Computed values

| crystal | symmetry | method | result |
|---|---|---|---|
| Lu₂C₃N₆ | R3̄c | SevenNet-l3i5 (machine-learned potential) | cell volume (hexagonal axes) 1013 Å³; number of formula units Z 6 |
| Y2RuSi | P4/mmm | DFT-HSE06 | unit cell volume (4 atoms) 81.90 Å³ |